First-principles data

Q: What does r²SCAN+U give for SrMo2O2(P2O7)2 (P21/c) (at 300 K)?
A: The lattice thermal conductivity along the a axis within a single 100 nm grain is 1.3 W m⁻¹ K⁻¹, the intragrain lattice thermal conductivity along b for a grain size of 100 nm is 1.4 W m⁻¹ K⁻¹ and the κ_L along c in a single 100 nm grain is 1.4 W m⁻¹ K⁻¹.

Q: What does r²SCAN+U give for beta-FeMoO4?
A: The electron DOS effective mass is 6.4 m₀, the 300 K effective density of conduction-band states N_C is 4e+20 per cm³, the energy separation to the next conduction band of the same spin is 0.07 eV, the effective mass (holes) is 8.9 m₀, the density-of-states mass m_d* for holes is 7.3 m₀ and the valence-band effective DOS at 300 K is 5e+20 per cm³.

Task: estimate the r²SCAN result for NaCaAlF6·H2O (C2/c).
Answer: mean Bader atomic volume of sodium 8.3 Å^3, mean Bader atomic volume of calcium 11.2 Å^3, mean Bader atomic volume of aluminum 3.0 Å^3, mean Bader atomic volume of oxygen 14.7 Å^3, mean Bader atomic volume of hydrogen 1.6 Å^3 and mean Bader atomic volume of fluorine 13.6 Å^3

Task: estimate the PBEsol+DMFT at 600 K with a fixed double counting result for TaMoFe4Al2 (No. 123) (double counting: fixed, bands: pbesol, kelvin: 600).
Answer: magnetic-ion contribution to the states at the poorer edge of the DMFT gap (0 if there is no gap or a wide band sets it) 0.00 %

Task: estimate the r²SCAN result for Ca2MgN (No. 166).
Answer: orbital-resolved DOS at E_F for Ca 3d (eV⁻¹ per Ca atom) 0.18 and orbital-resolved DOS at E_F for N 2p (eV⁻¹ per N atom) 0.090

Task: estimate the r²SCAN with HSE06 band edges result for the Si(111)/Er3Si5 interface, with segregated In (remark: this method failed its lab check; 4f levels left out).
Answer: n-type Schottky barrier height 0.65 eV and p-type Schottky barrier height 0.47 eV

Q: What does r²SCAN+rVV10 give for C15H16BrNO5 (P-1)?
A: The average C Bader charge is 0.20 e, the average H Bader charge is 0.07 e, the average O Bader charge is -0.90 e, the average N Bader charge is 0.42 e and the average Br Bader charge is -0.10 e.

Q: What does r²SCAN give for Pd4Pt3P2 (No. 2)?
A: The Pd 4d PDOS per atom integrated over occupied states is 9.2, the centroid of the occupied Pd 4d PDOS (E_F = 0) is -2.88 eV, the Pt 5d PDOS per atom integrated over occupied states is 8.9, the centroid of the occupied Pt 5d PDOS (E_F = 0) is -3.33 eV, the P 3p PDOS per atom integrated over occupied states is 3.4 and the centroid of the occupied P 3p PDOS (E_F = 0) is -5.58 eV.

Task: estimate the r²SCAN+rVV10 result for CdAs2 (No. 98).
Answer: average linear CTE at 1000 K 8.6 ppm/°C and average linear CTE at 1300 K 8.6 ppm/°C

Task: estimate the r²SCAN+rVV10 result for Y3SbS (No. 62).
Answer: EFG V_zz (Sb) -11.3 ×10²¹ V/m², EFG asymmetry parameter η at the Sb site 0.74, magnitude of the Sb quadrupole coupling constant 148 MHz, highest Sb NQR frequency 40.9 MHz, EFG V_zz (S) 1.80 ×10²¹ V/m² and EFG asymmetry parameter η at the S site 0.56

Q: What does r²SCAN give for RbAu(IO3)4 (No. 5) (at a temperature of 600 K)?
A: The median v_g of heat-carrying phonons along the direction of lowest κ is 1.0 km s⁻¹ and the median relaxation time τ of the heat carriers in the most thermally resistive direction is 4.2 ps.

Task: estimate the r²SCAN result for Ge3Mo4N3 (No. 193) (remark: the magnetic order is undecided).
Answer: maximum local moment m_max 0.19 Bohr magnetons, J_s 0.00 T, abs((N_↑ − N_↓)/(N_↑ + N_↓)) at E_F 0.00 % and energy change from FM to the most stable non-FM ordering -1.1 meV per magnetic atom

Q: What does r²SCAN give for CaAg2Au10 (Fmmm)?
A: The formation energy from the elements is -0.2 eV/atom.

Task: estimate the r²SCAN result for LaNiCuGe2 (No. 129).
Answer: 400–700 nm absorption cross section per volume of a sphere in water in the small-particle limit 18 μm²/μm³ and 700–1350 nm absorption cross section per volume of a sphere in water in the small-particle limit 8.1 μm²/μm³

Q: What does HSE06 give for Be on Al's site next to Mg on Al's site in wurtzite AlN (P63mc) (remark: another spin is within 0.1 eV)?
A: The net spin moment at charge +1 is 3 Bohr magnetons.

Q: What does r²SCAN give for FeGa2S4 (I-42m)?
A: The EFG V_zz (S) is -9.93 ×10²¹ V/m², the EFG asymmetry parameter η at the S site is 0.61, the magnitude of the S quadrupole coupling constant is 16.7 MHz and the highest S NQR frequency is 8.84 MHz.

Task: estimate the HSE06+D3 result for C6H6BIO2 (No. 2) (pressure: 1 GPa).
Answer: calculated band gap 4.3 eV

Task: estimate the r²SCAN+U shifted to the HSE06 gap result for MnCmO3 (No. 62).
Answer: calculated absorption onset relative to the band gap 0.83 eV, direct absorption edge (α = 10 μm⁻¹) 2.90 eV, optical absorption coefficient for vertical transitions at a wavelength of 589 nm 0.022 per μm and photovoltaic efficiency limit of a 0.5 μm film from direct optical transitions 7.5 %

Task: estimate the r²SCAN+U result for KCo2F6 (C2/m).
Answer: m_e* 11.00 m₀

Task: estimate the r²SCAN result for Mn2Ir5GaB2 (No. 127).
Answer: net magnetization 0.0 μ_B/atom

Task: estimate the r²SCAN result for Mo7Cr (R-3m).
Answer: orbital-resolved DOS at E_F for Mo 4d (eV⁻¹ per Mo atom) 0.32 and orbital-resolved DOS at E_F for Cr 3d (eV⁻¹ per Cr atom) 0.53

Task: estimate the r²SCAN result for TiCo4Sn (F-43m).
Answer: J_s 0.89 T and spin polarization ratio at the Fermi level -97 %

Q: What does PBEsol give for Y3TaO7 (No. 63) ((010) in-plane biaxial strain of -3%, no out-of-plane cell relaxation)?
A: The m_e* is 1.16 m₀.

Q: What does r²SCAN give for BaSrW2O8 (No. 119)?
A: The Froehlich coupling parameter of the electron polaron is 4.10, the electron polaron stabilization energy is 172 meV, the effective mass of the electron polaron is 2.9 m₀ and the averaged LO-phonon energy E_LO is 40 meV.

Q: What does r²SCAN give for YTi4N5 (No. 2)?
A: The volume per atom is 11 Å³ per atom.

Q: What does r²SCAN give for Cs2PbH4 (I4/mmm)?
A: The lowest zone-center optical phonon frequency (negative if imaginary) is -1139 cm⁻¹.

Task: estimate the r²SCAN result for PrPaC2 (10-14) (No. 166).
Answer: E_surf 0.9 J/m^2

Q: What does r²SCAN give for RbLaF4 (Pnma)?
A: The mean Bader atomic volume of rubidium is 24.2 Å^3, the mean Bader atomic volume of lanthanum is 17.4 Å^3 and the mean Bader atomic volume of fluorine is 14.7 Å^3.

Q: What does r²SCAN give for K5Mo4SbO16 (No. 15)?
A: The net magnetization is 0.0 μ_B/atom.

Task: estimate the PET-OMAD-S (machine-learned potential) result for Sc2SbSe (No. 123).
Answer: volume per atom 22 Å³ per atom

Q: What does r²SCAN with HSE06 band edges give for F replacing Se in RuAsSe (No. 4) (at (0.35, 0.88, 0.88), Wyckoff 2a)?
A: The no-phonon line energy for hole trapping by the defect in charge state 0 is 0.87 eV, the reorganization energy for hole capture by the q = 0 defect is 0.28 eV, the average phonon energy for hole capture in charge state 0 is 15 meV, the HR factor S, lower limit (h⁺ capture, charge state 0) is 19.4, the classical hole capture barrier (q = 0) is 0.31 eV and the luminescence band maximum for radiative capture of a hole by the defect with charge 0 is 0.59 eV.

Task: estimate the r²SCAN+U result for FeTi(PO4)2 (No. 11).
Answer: rigidity modulus 45.2 GPa, Young's modulus 107 GPa, lateral contraction ratio ν 0.18, crystallographic density D_x 3.41 g/cm^3, B 54.7 GPa and universal anisotropy index A^U 0.55